{"compound": "ordered In0.875Al0.125P", "space_group": "F-43m, #216", "system": "Fe substituting for In, at (0, 0, 0), Wyckoff 4a", "method": "HSE06", "(0/-) acceptor level above the valence band [eV]": 0.79, "(0/-) acceptor level below the conduction band [eV]": 0.91}
{"compound": "platinum tin selenide PtSnSe", "space_group": "Pca2_1, #29", "system": "Br substituting for Se", "method": "DD-RSH-CAM", "remark": "further charges may be stable", "(+/0) donor level above the valence band [eV]": 0.46, "(+/0) donor level below the conduction band [eV]": 0.00}
{"compound": "In2TeO6 (indium tellurate)", "space_group": "P321, #150", "system": "In on the Te site, at (0, 0, 0), Wyckoff 1a", "method": "HSE06", "(2+/+) double donor level above the valence band [eV]": 0.49, "(2+/+) double donor level below the conduction band [eV]": 2.60, "(+/0) donor level above the valence band [eV]": 0.78, "(+/0) donor level below the conduction band [eV]": 2.31, "(0/-) acceptor level above the valence band [eV]": 1.11, "(0/-) acceptor level below the conduction band [eV]": 1.98}
{"compound": "N1 O1 S2 Y3", "space_group": "C2/m, #12", "system": "P substituting for S, lattice site 4i, frac. coords [0.36, 0, 0.53]", "method": "HSE06", "(3+/2+) triple donor level above the valence band [eV]": 0.61, "(3+/2+) triple donor level below the conduction band [eV]": 2.63, "(0/-) acceptor level above the valence band [eV]": 1.16, "(0/-) acceptor level below the conduction band [eV]": 2.07}
{"compound": "As1 In1 Se3", "space_group": "Cmc2_1, #36", "system": "Se on the As site", "method": "HSE06", "remark": "further charges may be stable", "(+/-) transition level above the valence band [eV]": 0.62, "(+/-) transition level below the conduction band [eV]": 0.60}
{"compound": "β-silicon nitride", "system": "Si-O pair (Si_N–O_N)", "method": "PBE0", "(2+/0) transition level above the valence band [eV]": 2.91, "(0/-) acceptor level above the valence band [eV]": 4.33, "(-/2-) double acceptor level above the valence band [eV]": 4.73}
{"compound": "tetragonal SZO", "system": "Al substituting for Zr", "method": "r2SCAN with HSE06 band edges", "remark": "The perfect crystal gains by a distortion that a defect or a carrier set off in another calculation, so it is probably unstable at 0 K, and these numbers are for the undistorted form", "(2+/+) double donor level above the valence band [eV]": 0.92, "(2+/+) double donor level below the conduction band [eV]": 4.30, "(0/-) acceptor level above the valence band [eV]": 1.21, "(0/-) acceptor level below the conduction band [eV]": 4.02}
{"compound": "Dy1 P1 S1 Se3", "space_group": "P-1, #2", "system": "Se vacancy, lattice site 2i, frac. coords [0.07, 0.04, 0.73]", "method": "r2SCAN+rVV10 with HSE06 band edges", "remark": "further charges may be stable; 4f levels left out", "(2+/+) double donor level above the valence band [eV]": 0.08, "(2+/+) double donor level below the conduction band [eV]": 2.04, "(+/0) donor level above the valence band [eV]": 0.48, "(+/0) donor level below the conduction band [eV]": 1.65}